Calculations on ZnMn2O4 (I41/amd) (at 600 K) with r²SCAN+U yield a median mean free path Λ of thermal energy carriers of 46 nm, a thermal-conductivity-weighted median phonon group velocity of 3.3 km/s and a median lifetime of heat-carrying phonons of 10 ps.

With r2SCAN meta-GGA, we obtain for V4Co5As5 (I-4) (at 600 K) a median mean free path Λ of thermal energy carriers of 41 nm, a thermal-conductivity-weighted median phonon group velocity of 3.4 km/s and a median lifetime of heat-carrying phonons of 9.7 ps.

Calculations on Ca4SbNTe (Cmcm) (at 300 K) with r²SCAN+rVV10 yield a median mean free path Λ of thermal energy carriers of 44 nm, a thermal-conductivity-weighted median phonon group velocity of 2.5 km/s and a median lifetime of heat-carrying phonons of 14 ps.

With r²SCAN+U, we obtain for B2 Mn1 O6 Sr2 (C2/m, no. 12) (calculated at 300 K) a median mean free path Λ of thermal energy carriers of 13 nm, a thermal-conductivity-weighted median phonon group velocity of 2.9 km/s and a median lifetime of heat-carrying phonons of 3.9 ps.

With r2SCAN meta-GGA, we obtain for Li4Ba3As4 (Immm) (at 300 K) a median mean free path Λ of thermal energy carriers of 17 nm, a thermal-conductivity-weighted median phonon group velocity of 2.0 km/s and a median lifetime of heat-carrying phonons of 8.2 ps.

With r2SCAN meta-GGA, we obtain for O6 Pd1 Sr4 (R-3c, no. 167) (calculated at 600 K) a median mean free path Λ of thermal energy carriers of 9.1 nm, a thermal-conductivity-weighted median phonon group velocity of 2.8 km/s and a median lifetime of heat-carrying phonons of 2.8 ps.

Calculations on Mg4VO5 (I4/m) (at 300 K) with r²SCAN+U yield a median mean free path Λ of thermal energy carriers of 71 nm, a thermal-conductivity-weighted median phonon group velocity of 5.4 km/s and a median lifetime of heat-carrying phonons of 11 ps.

With r2SCAN meta-GGA, we obtain for Ca2ZnAsN (P21/m) (at 600 K) a median mean free path Λ of thermal energy carriers of 20 nm, a thermal-conductivity-weighted median phonon group velocity of 2.9 km/s and a median lifetime of heat-carrying phonons of 6.0 ps.

With r2SCAN meta-GGA, we obtain for HfS2 (P21/m) (at 600 K) a median mean free path Λ of thermal energy carriers of 26 nm, a thermal-conductivity-weighted median phonon group velocity of 2.4 km/s and a median lifetime of heat-carrying phonons of 10 ps.

With r2SCAN meta-GGA, we obtain for O4 Se1 Sr1 (P21/c, no. 14) (calculated at 300 K) a median mean free path Λ of thermal energy carriers of 7.9 nm, a thermal-conductivity-weighted median phonon group velocity of 2.1 km/s and a median lifetime of heat-carrying phonons of 3.2 ps.

Calculations on S2 Tb1 (P21/c, no. 14) (calculated at 600 K) with r2SCAN meta-GGA yield a median mean free path Λ of thermal energy carriers of 9.4 nm, a thermal-conductivity-weighted median phonon group velocity of 2.4 km/s and a median lifetime of heat-carrying phonons of 3.8 ps.

Calculations on In1 O8 P2 Y1 (I-4m2, no. 119) (calculated at 600 K) with r2SCAN meta-GGA yield a median mean free path Λ of thermal energy carriers of 11 nm, a thermal-conductivity-weighted median phonon group velocity of 3.5 km/s and a median lifetime of heat-carrying phonons of 2.9 ps.